CaBiSe3 (C2/m, monoclinic) by DFT-r2SCAN -> calculated band gap 1.54 eV
Li2AcBS4 (I-42m) by DFT-r2SCAN -> electron density of states mass 0.45 m_e, effective density of conduction states at 300 K 7.7e+18 per cm³, distance to the next conduction band 2.17 eV, hole mass 0.84 m_e, hole density of states mass 0.83 m_e, effective density of valence states at 300 K 1.9e+19 per cm³
Ca2CdWO6 (R3) by DFT-PBEsol -> lowest optical phonon at the zone centre (negative if imaginary) 118.2 cm⁻¹, mean electronic relative permittivity 4.726, long-wavelength refractive index (mean over directions) 2.174, birefringence (extraordinary less ordinary index) -0.035
rhombohedral CaSnO3(0001)/hexagonal MoS2(0001) heterojunction by r²SCAN+rVV10 with HSE06 band edges -> valence offset (film less substrate) -0.34 eV, conduction offset (film less substrate) 3.01 eV